TaW4N5 (Cm), Sb substituting for W (site 1 of 2), 1 in 12 by SOGGA → density of states N(E) averaged over approximately E<sub>F</sub> ± 0.4 eV 0.250 states/eV per atom
monoclinic yttrium zirconium antimonide Y<sub>5</sub>ZrSb<sub>6</sub> (C2/m, #12), neutral Y vacancy defect (Vac<sub>Y</sub>) (site 2 of 3), 36-site supercell by DFT (LDA) → density of states N(E) averaged over approximately E<sub>F</sub> ± 0.4 eV 0.264 states/eV per atom